First-principles data

Task: estimate the the study of adsorption in HSE06 (starting from r2SCAN's structures) result for the Ta3Ge (110) surface [P4_2/n, #86].
Answer: hybrid-DFT (HSE06) adsorption energy for *H -1.00 eV, hybrid-DFT (HSE06) adsorption energy for *N -1.79 eV and difference in adsorption energies (H minus N) at the HSE06 level 0.79 eV

Task: estimate the HSE06 + spin-orbit coupling result for BiCa2Ba2SbS [I4mm, #107].
Answer: intrinsic Seebeck coefficient at 300 K with DOS scattering -395 μV/K, intrinsic Seebeck coefficient at 600 K with DOS scattering -232 μV/K and intrinsic Seebeck coefficient at 900 K with DOS scattering -166 μV/K

Task: estimate the r2SCAN+rVV10 result for amorphous Hf–Al–O–N (26.8 at.% Hf, 9.9 at.% Al, 52.5 at.% O and 10.7 at.% N) (remark: a learned potential made the glass).
Answer: vibrational specific heat (harmonic, T = 100 K) 0.119 J/g·K, vibrational specific heat (harmonic, T = 150 K) 0.181 J/g·K, vibrational specific heat (harmonic, T = 200 K) 0.232 J/g·K, vibrational specific heat (harmonic, T = 250 K) 0.271 J/g·K, vibrational specific heat (harmonic, T = 300 K) 0.301 J/g·K and vibrational specific heat (harmonic, T = 400 K) 0.340 J/g·K

Q: What does r2SCAN+rVV10 give for Sc5SbTe5 [C2/m, #12]?
A: The average imaginary part of the interband relative permittivity (800–2500 nm) is 6.1.

Q: What does rVV10 give for Mo2WS4Te2 [Cm, #8] (uniaxial [010] strain of +1%)?
A: The lowest zone-center optical phonon frequency (negative if imaginary) is 84.30 cm-1.

Task: estimate the r2SCAN result for ZnS [P42/mnm].
Answer: net spin moment 0.00 μB/atom

Q: What does r2SCAN+rVV10 give for C12H6Br2Cu2FeN8 [C2/c, #15]?
A: The E above hull is 336 meV per atom, the crystal binding energy relative to isolated atoms is 5.07 eV per atom and the ρ is 2.55 g/cm^3.

Q: What does r2SCAN+rVV10 give for P63/mmc La(0001) on Pm-3m Ca3BiN(110)?
A: The smallest cross-interface atomic separation is 2.35 angstrom and the interface dipole potential step ΔV is 2.26 eV.

Task: estimate the Boltzmann equation in r2SCAN, with O's mass set to 64 result for Hf6ON [R-3] (temperature: 300, grain: 20, mass of: O, mass: 64.0) (remark: without scattering by electrons; metallic, and in good metals electrons carry most of the heat; the lattice part leaves out scattering by electrons, so may be too high).
Answer: average lattice thermal conductivity at 300 K (BTE, r2SCAN) with the atomic mass of one element changed 11.62 W/m-K, maximum directional κL at 300 K from the r2SCAN phonon Boltzmann transport equation with one element's mass modified 13.15 W/m-K, minimum over directions of the lattice thermal conductivity κl at 300 K from r2SCAN Boltzmann transport with mass substitution on one element 10.85 W/m-K, r2SCAN-BTE phonon thermal conductivity anisotropy factor (highest/lowest direction) at 300 K after changing the atomic mass of one element 1.21, direction-averaged κL at 300 K without isotope scattering (r2SCAN phonon BTE, modified atomic mass for one element) 11.84 W/m-K and lattice thermal conductivity along the a axis at 300 K from the Boltzmann transport equation in r2SCAN with the atomic mass of one element changed 10.85 W/m-K

Task: estimate the r2SCAN result for Ag4LaBa [Pmmm, #47].
Answer: dNN(Ag–Ag) 2.71 angstrom, shortest La–Ag bond length 3.38 angstrom and shortest Ba–Ag bond length 3.45 angstrom

Q: What does r2SCAN give for NaZnHP2O7 [P-1] (at 300 K)?
A: The 3rd-order/2nd-order force ratio in percent for thermal displacements with classical statistics is 14, the percentage share of four-phonon interactions in the scattering of heat-conducting phonons is 17 and the Wigner coherence term as a percentage of total κL is 29.

Q: What does r2SCAN give for Al9Pd2La3 [Immm, #71]?
A: The theoretical band gap is 0.00 eV.

Q: What does r2SCAN+rVV10 give for Sn2PTe [R-3m, #166]?
A: The real part of the dielectric function at 633 nm is -22 and the imaginary relative permittivity (2nk) at 633 nm is 51.

Q: What does r2SCAN give for the Pd5Fe (010) surface [Cmmm, #65] (outermost layer 2 Pd, subsurface FePd)?
A: The change in distance of the outermost Pd atoms from the slab midplane on relaxation is -0.03 angstrom.

Task: estimate the r2SCAN shifted to the HSE06 gap result for La2N2Se [C2/c, #15].
Answer: index of refraction at 589 nm approximately perpendicular to the bc-plane 3.02, index of refraction along b at a wavelength of 589 nm 3.24 and refractive index at 589 nm at 9° to the c axis 3.24

Q: What does r2SCAN give for the neutral phosphorus vacancy (VP) in ordered GaP0.25As0.75 [P-4m2, #115] (cell size N_atoms = 32)?
A: The average displacement of first-nearest-neighbor atoms away from the defect site is -0.125 angstrom and the largest host-atom relaxation distance is 0.709 angstrom.

Q: What does HSE06 give for an oxygen divacancy (VO–VO) in zircon-type ZrSiO4 (remark: shallow levels aren't counted)?
A: The highest stable charge state is 4 e and the minimum stable charge is -3 e.

Q: What does r2SCAN with HSE06 band edges give for F on Se's site in Cu2CdSnSe2S2 [Fmm2] (in the growth that favours it most) (remark: further charges may be stable)?
A: The charge-state +1 formation energy (EF at the VB maximum) is 0.56 eV and the charge-state -1 formation energy (EF at the VB maximum) is 1.93 eV.

Q: What does r2SCAN give for PdV [P4/mmm, #123]?
A: The net spin moment is 0.00 μB/atom.

Q: What does r2SCAN give for Cu4BaSe3 [Cmcm, #63] ((100)-plane biaxial strain: -1.5%)?
A: The first-shell Cu bond distance (max.) is 2.847 angstrom and the lattice strain perpendicular to the (100) planes is 1.123 %.

Task: estimate the r2SCAN result for NpTl2KF8 [I-4m2, #119].
Answer: E above hull 51 meV per atom, crystal binding energy relative to isolated atoms 4.37 eV per atom, ρ 6.34 g/cm^3 and ΔHf (incl. SOC) -2.983 eV per atom

Q: What does r2SCAN+rVV10 give for the C12H24Br2FeN24O6 (1-10) surface [P-1, #2] (outermost layer H (out of 3 H), subsurface BrO, 2 H (out of 3 H) and H)?
A: The mean in-plane tensile surface stress is 0.0 N/m.

Task: estimate the band alignment in G0W0 (on r2SCAN's bands) result for the InAsO4 (110) surface [Pnma, #62].
Answer: surface quasiparticle ionisation energy (IE) from G_0W_0 9.82 eV and EA (G0W0, most stable surface) 4.95 eV

Q: What does HSE06 give for Fe3TiSn2P6O24 [R3, #146]?
A: The theoretical band gap is 1.31 eV.

Task: estimate the r2SCAN result for a Schottky defect (V_cation + V_anion) in KCl.
Answer: formation energy for non-interacting defects with full formal charges 2.33 eV

Q: What does r2SCAN+rVV10 give for La8AsP3Te4 [R-3m, #166]?
A: The optical reflectivity R at 450 nm is 27 %, the optical reflectivity R at 550 nm is 27 %, the optical reflectivity R at 633 nm is 20 % and the optical reflectivity R at 650 nm is 19 %.

Task: estimate the HSE06 result for the C14H20CoCuN4O12 (10-2) surface [P-1, #2] (outermost layer a half layer of H2O2, subsurface H, from the bulk band edges).
Answer: E_vac − E_VBM 5.97 eV

Task: estimate the HSE06 + spin-orbit coupling result for electrons in the conduction band of Al2ZnO4 spinel [Fd-3m, #227].
Answer: 300 K Seebeck coefficient when doped to 1e+18 carriers per cubic centimeter -367 μV/K, 300 K Seebeck coefficient when doped to 1e+19 carriers per cubic centimeter -180 μV/K and 300 K Seebeck coefficient when doped to 1e+20 carriers per cubic centimeter -52 μV/K

Task: estimate the PBEsol+DMFT result for TiSi2-type Al2Ru.
Answer: highest long-lived on-site d-electron moment in the paramagnetic (PM) phase 0.000 μB and largest equal-time local magnetic moment of any d shell 1.403 μB

Task: estimate the HSE06 result for C14H18BrNO3 [P-1, #2].
Answer: theoretical direct band gap 3.56 eV and theoretical Eg (with SOC) 3.52 eV

Task: estimate the r2SCAN+D3(BJ) result for neutral antisite yttrium on the potassium sublattice (YK) (site 1 of 2) in YK2SbS4 [P2/m, #10] (cell size N_atoms = 32) (remark: doubtful: the moment doesn't fit the electron count, so bands are partly filled on this k-mesh).
Answer: total magnetization of the cell 0.648 μB and largest atomic spin magnetic moment 0.235 μB

Q: What does r2SCAN+rVV10 give for amorphous Ge3Se7 (remark: a learned potential made the glass; this method failed its lab check; its conductivities tend to be low)?
A: The Allen-Feldman thermal conductivity at 600 K is 0.150 W/m-K.